First-principles data

compound & theory & remark & Kubo–Greenwood electrical resistivity at 300 K [μΩ cm] \\
\hline
Ni0.6Nb0.4 glass & r2SCAN meta-GGA & a learned potential made the glass & 142 \\